Calculated properties

sodium metaantimonite (space group No. 15) was studied in DFT-r2SCAN, where its total magnetic moment equals 0.00 μB per formula unit.

RaCu3O4 (space group No. 65) was studied in DFT-r2SCAN, where its total magnetic moment equals 0.00 μB per formula unit.